Q: What does GGA-PBEsol give for Sr3Sn2O7 (#63)?
A: The cell volume V is 681.0 Å³ and the number of formula units Z is 4.

Task: estimate the PET-OMat-S (machine-learned potential) result for Y6Ag4AlGa (#139).
Answer: cell volume V 572.9 Å³ and number of atoms in the cell 24